{"formula": "PbAg2AlSe4", "sg": "#23", "xc": "r2SCAN-L", "cell volume V (16 atoms) [Å³]": 394.8, "volume per atom [Å³]": 24.67}
{"formula": "Mg3SSeTe", "sg": "#156", "xc": "GGA-PBEsol", "volume of the unit cell (Z = 1) [Å³]": 162.5}
{"formula": "BeZnSe2", "sg": "#33", "xc": "GGA-PBEsol", "cell volume (Z = 4) [Å³]": 310.5, "volume per atom [Å³]": 19.40}
{"formula": "Pt5CuP", "sg": "P4/mmm", "xc": "LDA", "unit cell volume (7 atoms) [Å³]": 100.7}
{"formula": "Tl3HCl4", "sg": "#31", "xc": "r²SCAN", "unit cell volume (Z = 2) [Å³]": 526.9}
{"formula": "Ti3TaFe2", "sg": "#123", "xc": "r²SCAN", "volume of the unit cell [Å³]": 87.18, "number of atoms in the cell": 6}
{"formula": "Cu2Ta3NbO11", "sg": "#9", "xc": "r2SCAN+U", "volume of the unit cell [Å³]": 837.8, "number of formula units Z": 4}
{"formula": "KBaP", "sg": "#189", "xc": "r²SCAN", "volume of the conventional unit cell [Å³]": 295.8, "number of atoms in the cell": 9}
{"formula": "NbAu2", "sg": "Fd-3m", "xc": "LDA", "unit-cell volume [Å³]": 419.3, "number of atoms in the cell": 24}
{"formula": "CaMg2Cu3", "sg": "P4/mmm", "xc": "GGA-PBEsol", "volume of the conventional unit cell (6 atoms) [Å³]": 102.8}
{"formula": "α-V2O5", "sg": "Pmmn", "xc": "PBE+D3(BJ)", "unit-cell volume [Å³]": 180.0, "number of formula units Z": 2}
{"formula": "WRh", "sg": "Pnma", "xc": "r²SCAN", "volume of the conventional unit cell (Z = 4) [Å³]": 117.4}